Calculated properties

[DFT-r2SCAN] Ni2PtGe (space group No. 123): CIELAB lightness L* = 85, CIELAB a* = -1, colour coordinate b* = 5, C* = 5
[r²SCAN+U] BaFe(SeO4)2 (space group P-1), at 300 K: frequency at 50% cumulative lattice thermal conductivity = 50 cm⁻¹, frequency at 90% cumulative lattice thermal conductivity = 168 cm⁻¹